Simulation summary

## orthorhombic C6H15Cl3CuN2O (space group Pna21)
B1WC results
remark: another spin order may be lower
total magnetic moment: 1.00 μB/formula unit

## double perovskite La2MgZrO6
DFT (PBE) results
total magnetic moment: 0.00 μB/formula unit